First-principles data

AgAsIn2S2 (I-4m2) by r²SCAN+rVV10 -> mean phonon frequency 162 cm-1, Debye temperature of the mean phonon frequency 311 K, widest phonon gap 31 cm-1, zero point energy 30.1 meV/atom, isochoric specific heat at 298 K 0.294 J/(g K)
IrScY (C2/m) by r2SCAN -> states at the Fermi level 0.89 per eV per atom
amorphous Sb23Te39Se38 by r²SCAN+rVV10 (remark: a learned potential made the glass) -> static dielectric constant 42.3
Pt/Si(110) by r2SCAN -> interface energy -4.36 J/m²
FeGaMnNi (F-43m) by PBEsol -> formation energy -0.2 eV/atom
SrAl2(P2O7)2 (P-1), holes by HSE06 + spin-orbit coupling (remark: The holes are so heavy that they may hop rather than move in bands, which the calculation assumes) -> Seebeck coefficient at 900 K (doping 1e+18 per cm³) 824 μV/K, Seebeck coefficient at 900 K (doping 1e+19 per cm³) 625 μV/K, Seebeck coefficient at 900 K (doping 1e+20 per cm³) 427 μV/K, Seebeck coefficient at 900 K (doping 1e+21 per cm³) 227 μV/K
Cl4OOsTl (C2/m) by rVV10 -> density of states within about 0.2 eV of the Fermi level 0.536 states/eV per atom, shear modulus (Hill average) 22.53 GPa, Young's modulus (Hill average) 56.43 GPa, Poisson's ratio (Hill average) 0.252
(11-20) AlLa3NiS7 surface (P6_3), terminated by a half layer of S over a half layer of Ni2Al2S2, a half layer of S and La by r2SCAN -> filled surface states above valence top 0.50 eV, empty surface states below conduction bottom 0.49 eV, tensile surface stress averaged over directions -0.1 N/m